We ran DFT-PBEsol on CaFe4Al8 (I4/mmm) and found that its bulk resistivity at room temperature is 23.0 μΩ·cm.

We ran DFT-PBEsol on VW2MoSi8 (Pmmm) and found that its bulk resistivity at room temperature is 24.3 μΩ·cm.